DFT results

DFT-r2SCAN gives CuInMo2O8 (space group C2/c) (at 300 K) a median mean free path of heat carriers of 15 nm, a κ-weighted median phonon speed of 2.6 km s⁻¹ and a τ<sub>median</sub> of heat-conducting phonons of 5.7 ps.
DFT-r2SCAN gives La<sub>3</sub>Zn<sub>2</sub>In<sub>2</sub> intermetallic (space group C2/m) an electric field gradient V<sub>zz</sub> at Zn of -2.41 ×10²¹ V/m², a quadrupole asymmetry parameter for zinc of 0.01, a magnitude of the Zn quadrupole coupling constant of 7.10 MHz, a Zn NQR frequency ν<sub>NQR</sub> (highest line) of 2.13 MHz, an electric field gradient V<sub>zz</sub> at In of 10.6 ×10²¹ V/m² and a quadrupole asymmetry parameter for indium of 0.97.